Simulation summary

Compound	Space group	Case	Theory	Remark	Result	observed
RbNiInCl6	P312	(11-20) slab, 9.5 Å slab	PBEsol	-	surface electron affinity 5.4 eV	-
Cu$_{2}$CoSiO$_{5}$	C2/m	(11$\bar{1}$) facet, terminated by a half-occupied layer of Cu over Cu and O, from the bulk band edges	HSE06	-	surface electron affinity 3.6 eV	-
CaC$_{2}$O$_{4}$	Pmna	(001) facet, terminated by CaO over 2 O, from the bulk band edges	HSE06	-	surface electron affinity 1.6 eV	-
wurtzite-stannite Cu$_{2}$MnGeSe$_{4}$	-	(010) facet, terminated by 2 Se over 2 Cu, from the bulk band edges	HSE06	-	surface electron affinity 4.3 eV	-
ordered AlSb$_{0.25}$As$_{0.75}$	P$\bar{4}$3m	(210) facet, terminated by a half-occupied layer of SbAs over Al, from the bulk band edges	r2SCAN+rVV10	-	surface electron affinity 4.6 eV	-
ordered In$_{0.25}$Al$_{0.75}$Sb	P$\bar{4}$3m	(110) facet, terminated by Al$_{2}$Sb$_{2}$ over InAlSb$_{2}$, from the bulk band edges	HSE06	-	surface electron affinity 3.7 eV	-
ScInS$_{2}$	P6$_{3}$/mmc	(11$\bar{2}$0) facet, 7.3 Å film	HSE06	-	surface electron affinity 2.8 eV	-
MgHgZn2S4	I-42m	(110) surface, ending in Zn2S2 over MgHgS2, from the bulk band edges	r2SCAN	-	surface electron affinity 4.4 eV	-
SrAl2Te2Se2	Cccm	(011) surface, ending in TeSe over SrAl2, from the bulk band edges	r2SCAN+rVV10	-	surface electron affinity 3.4 eV	-
ZrPtZnIn	-	(110)-oriented slab, about 9 Å thick, with Al for the outermost In	r2SCAN	-	electron affinity 4.3 eV	-
YAsTe	Pnma	(102) facet, terminated by a half-occupied layer of As over As, from the bulk band edges	HSE06	-	surface electron affinity 4.6 eV	-
NaTlO$_{2}$	I4$_{1}$/amd	(101) facet, 12.8 Å film	WC	-	surface electron affinity 3.5 eV	-
ordered Hg$_{0.2}$Cd$_{0.8}$S	R3m	(11$\bar{2}$0) facet, terminated by HgCd$_{4}$S$_{5}$ over HgCd$_{4}$S$_{5}$, from the bulk band edges	HSE06	-	surface electron affinity 4.9 eV	-
Cu3NbTe3Se	R3m	(11-20) surface, ending in half a plane of Cu2Te2 over CuNbTeSe, from the bulk band edges	r2SCAN+rVV10	-	surface electron affinity 3.5 eV	-
Ti3Pt4Bi2Sb2	I-42m	(001) surface, ending in half a plane of TiBi2 over 2 Pt, from the bulk band edges	r2SCAN	-	surface electron affinity 3.6 eV	-
beta-La$_{2}$WO$_{6}$	-	(001) facet, terminated by O over O and 2 O, from the bulk band edges	r2SCAN	-	surface electron affinity 2.1 eV	-
MgZn$_{2}$O$_{3}$	Cc	(13$\bar{3}$) facet, terminated by MgZn$_{2}$O$_{3}$ over MgZn$_{2}$O$_{3}$, from the bulk band edges	r2SCAN	-	surface electron affinity 3.9 eV	-
α-Si$_{3}$N$_{4}$	-	(0001) facet, terminated by 3 N over Si$_{3}$N, from the bulk band edges	HSE06	-	surface electron affinity 1.4 eV	Si3N4 (amorphous): surface electron affinity = 2 eV
calcite-type FeBO$_{3}$	-	(10$\bar{1}$4) facet, terminated by O over FeBO, from the bulk band edges	r2SCAN+U	-	surface electron affinity 5.2 eV	-
MgBeSn$_{2}$P$_{4}$	I$\bar{4}$	(101) facet, terminated by a half-occupied layer of Mg over P, from the bulk band edges	HSE06	-	surface electron affinity 3.3 eV	-
BaMnP$_{2}$Se$_{8}$	P$\bar{3}$	(10$\bar{1}$0) facet, 5.3 Å film	HISS	doubtful	surface electron affinity 5.7 eV	-
BaPt(PO$_{4}$)$_{2}$	C2/m	(11$\bar{2}$) facet, terminated by O over O and O, from the bulk band edges	HSE06	-	surface electron affinity 4.6 eV	-
Sn$_{2}$GeSe$_{6}$	-	isolated sheet, +1% biaxial strain in its plane	PBEsol	-	electron affinity 5.5 eV	-
Y$_{2}$CoF$_{8}$	C2/m	(001) facet, terminated by a half-occupied layer of Co over F, from the bulk band edges	HSE06	-	surface electron affinity 3.0 eV	-
ZnGa$_{2}$GeN$_{4}$	I$\bar{4}$2m	(101) facet, terminated by a half-occupied layer of Zn over N, from the bulk band edges	HSE06	-	surface electron affinity 3.4 eV	-
Ag$_{3}$Br$_{2}$Cl$_{2}$	P$\bar{1}$	(100) facet, 7.8 Å film	r2SCAN	-	surface electron affinity 6.3 eV	-
Tl$_{2}$Se$_{3}$	C2/c	(001) facet, terminated by Se over Se and Tl, from the bulk band edges	HSE06	-	surface electron affinity 4.1 eV	-
InS	Pnnm	(010) surface, ending in S over In, from the bulk band edges	HSE06	-	surface electron affinity 4.9 eV	-
BaMgO$_{2}$	Pnma	(001) facet, 12.0 Å film	vdW-DF	-	surface electron affinity 1.4 eV	-
Cu$_{4}$TiTe$_{4}$	I$\bar{4}$2m	(101) facet, terminated by a half-occupied layer of Cu over Te, from the bulk band edges	HSE06	-	surface electron affinity 3.5 eV	-
Ca$_{2}$SnS$_{4}$	Pbam	(100) facet, 17.6 Å film	r2SCAN	-	surface electron affinity 4.9 eV	-
InSiSe3	P-31m	(10-12) surface, ending in Se over Se, InSi, Se and Se, from the bulk band edges	r2SCAN+rVV10	-	surface electron affinity 4.8 eV	-